Y6Mg23 [Fm-3m] | r2SCAN | calculated VBM–CBM gap 0.00 eV
SmPmK2Se4 [P2/m] | HSE06 (remark: 4f levels left out) | calculated VBM–CBM gap 2.63 eV
CeVO3 [P21/c] | r2SCAN+U | calculated VBM–CBM gap 0.75 eV
IrCaNaH6 [P4/nmm], ε_biax = +0.8% in the (001) plane | HSE06 | calculated VBM–CBM gap 4.77 eV
MoV2Ge2 [P4/mbm] | HSE06 | calculated VBM–CBM gap 0.00 eV
GaHg5Mn2 [Pbam] | PBEsol (remark: not the ground state) | calculated VBM–CBM gap 0.00 eV
ScPdBiSe3 [P2_1/m] | HSE06 | calculated VBM–CBM gap 0.52 eV
Al2Nb5Sb [I4/mcm] | r2SCAN | calculated VBM–CBM gap 0.00 eV
BaSi3O7 [P2_1/c] | HSE06 | calculated VBM–CBM gap 6.66 eV
iridium(IV) fluoride [Fdd2] | HSE06 | calculated VBM–CBM gap 1.81 eV
Co2FeS4 [Fd-3m] | HSE06 | calculated VBM–CBM gap 1.40 eV
Cu2TiS3 [Cc] | HSE06 | calculated VBM–CBM gap 1.36 eV
ZnSc6Sb2 [P-62m] | r2SCAN | calculated VBM–CBM gap 0.00 eV
MgAuZn2 [I4/mmm], (100) surface, 4.0 Å film | HISS+SOC | calculated VBM–CBM gap 0.00 eV
AuSr2P [R3m] | HSE06 | calculated VBM–CBM gap 0.86 eV
CaSrGe2Se4 [P2/m] | DD-r2SCANH | calculated VBM–CBM gap 2.12 eV
Sr8AlRh3O16 [I-42m] | r2SCAN | calculated VBM–CBM gap 0.00 eV
NiCo2Zr2YSb3 [Imm2] | HSE06 | calculated VBM–CBM gap 1.19 eV
NpLa2Cs3S6 [C2/m] | r2SCAN+rVV10 | calculated VBM–CBM gap 1.11 eV
Zr2Pt2GeSn [R3m] | optB86b-vdW | calculated VBM–CBM gap 1.05 eV
Ti2ScNaO6 [R3] | r2SCAN | calculated VBM–CBM gap 3.66 eV
YNi6Pd6 [Immm] | r2SCAN | calculated VBM–CBM gap 0.00 eV
LuAlCO [P63mc] | HSE12s | calculated VBM–CBM gap 2.33 eV
Ir2CoSi4 [C2/m], keeping the CoIr2Ge4 lattice | optPBE-vdW | calculated VBM–CBM gap 0.00 eV
AgK2Cs3Sb2 [R-3m], ε_biax = -1.5% in the (0001) plane | r2SCAN+SOC | calculated VBM–CBM gap 1.46 eV
ordered Ga0.875Al0.125P [F-43m] | HSE06 | calculated VBM–CBM gap 2.26 eV
GaBN2 [P3m1] | PBEsol | calculated VBM–CBM gap 3.32 eV
C12H12Ag2CoN8 [P-421c] | HSE06 | calculated VBM–CBM gap 4.43 eV
AlCa2O3Br [P4/nmm] | HSE06 | calculated VBM–CBM gap 5.77 eV
CuBiCsCl6 [C2] | HSE06 | calculated VBM–CBM gap 2.53 eV
ZnSrKF6 [Imma] | HSE06 | calculated VBM–CBM gap 2.02 eV
Rh2B [Pnnm] | PBEsol+DMFT | calculated VBM–CBM gap 0.00 eV